First-principles data

Formula & Space group & Functional & SOC-induced valence-band spin splitting [meV] & Valence-band spin-splitting coefficient α [eV Å] & Spin-orbit-induced spin splitting in the conduction band [meV] & Conduction-band spin-splitting coefficient α [eV Å] \\
\hline
La2BiInO7 & Imma & r²SCAN with spin–orbit coupling & 0.00 & 0.00 & 0.00 & 0.00 \\